Task: estimate the r2SCAN+rVV10 result for monoclinic Ba<sub>3</sub>BiAs (P2<sub>1</sub>/c).
Answer: formation enthalpy -1.24 eV per atom

Task: estimate the r²SCAN result for PbHf2O6 (P42/mnm).
Answer: formation enthalpy -2.80 eV per atom